{"formula": "C2 F6 Hg2 O6 S2", "sg": "P1̄, no. 2", "case": "at 3 gigapascals", "xc": "rVV10", "calculated band gap [eV]": 3.17}
{"formula": "selenium disulfide (SeS₂)", "sg": "C2, no. 5", "case": "ε = +1.5% along [010], all other strain components zero", "xc": "HSE06+D3(BJ)", "calculated band gap [eV]": 2.41}
{"formula": "Ag4 Au4 Sn1", "sg": "I4/mmm, no. 139", "xc": "r²SCAN", "calculated band gap [eV]": 0.00}
{"formula": "Ge2 Pt1 Sr1 Zn1", "sg": "I4̄m2, no. 119", "xc": "r²SCAN", "calculated band gap [eV]": 0.00}
{"formula": "Ir5CuAl4", "sg": "P4/mmm", "case": "on the lattice of Ni5CuAl4", "xc": "HSE", "calculated band gap [eV]": 0.00}
{"formula": "uranium nitride chloride (UNCl)", "sg": "P4/nmm, no. 129", "xc": "HSE", "remark": "doubtful", "calculated band gap [eV]": 0.68}
{"formula": "H1 S1 Y1", "sg": "P6̄m2, no. 187", "xc": "GGA-PBEsol", "calculated band gap [eV]": 1.45}
{"formula": "HfTiSi", "sg": "P-62m", "xc": "HISS", "calculated band gap [eV]": 0.00}